DFT results

Task: estimate the DFT (r2SCAN) result for tetragonal SrTaRuAs2 (strontium tantalum ruthenium arsenide) in I-4m2, tetragonal.
Answer: energy above the convex hull 103 meV per atom, cohesive energy (E_coh) 5.08 eV atom⁻¹, electronic density of states at the Fermi level N(EF) 0.52 per eV per atom, bare Sommerfeld coefficient 6.15 mJ/(mol K²), density 8.17 g/cm³ and formation energy with SOC -0.729 eV atom⁻¹

Q: What does DFT (r2SCAN) give for Sr4RhNbO8 in Cmmm?
A: The lattice vibrational entropy at 50 K is 25 J/(mol K), the lattice vibrational entropy at 100 K is 94 J/(mol K), the lattice vibrational entropy at 200 K is 228 J/(mol K), the lattice vibrational entropy at 298 K is 333 J/(mol K), the lattice vibrational entropy at 600 K is 550 J/(mol K) and the lattice vibrational entropy at 1000 K is 722 J/(mol K).

Task: estimate the PBEsol+DMFT result for cubic Co3PtN (cobalt platinum nitride) in Pm-3m, cubic (+2% biaxial strain in the (001) plane).
Answer: electronic specific-heat coefficient γ 93.55 mJ/(mol K²)

Q: What does PBEsol+DMFT give for tetragonal intermetallic TiMo2Pt in P42/mmc, tetragonal?
A: The electronic specific-heat coefficient γ is 14.492 mJ/(mol K²).

Q: What does PBEsol+DMFT give for orthorhombic NbGa2O4 (niobium gallium oxide) in Imma, orthorhombic?
A: The electronic specific-heat coefficient γ is 47.964 mJ/(mol K²).

Q: What does DFT (r2SCAN) give for monoclinic intermetallic Co2Al9 in P21/c, monoclinic?
A: The molar heat capacity at constant volume at 50 K is 28 J/(mol K), the molar heat capacity at constant volume at 100 K is 110 J/(mol K), the molar heat capacity at constant volume at 200 K is 207 J/(mol K), the molar heat capacity at constant volume at 298 K is 240 J/(mol K), the molar heat capacity at constant volume at 600 K is 265 J/(mol K) and the molar heat capacity at constant volume at 1000 K is 271 J/(mol K).

Q: What does r2SCAN, harmonic, at constant volume give for Ca2BiVO6 in Cmc21?
A: The constant-volume heat capacity at 298 K (r2SCAN, harmonic approximation) is 195 J/(mol K).

Q: What does DFT (r2SCAN) give for Y2Ni2Pt5Cu in P4/mbm?
A: The energy above the convex hull is 37 meV per atom, the cohesive energy (E_coh) is 5.74 eV atom⁻¹, the electronic density of states at the Fermi level N(EF) is 0.51 per eV per atom, the bare Sommerfeld coefficient is 12.0 mJ/(mol K²), the density is 13.74 g/cm³ and the formation energy with SOC is -0.733 eV atom⁻¹.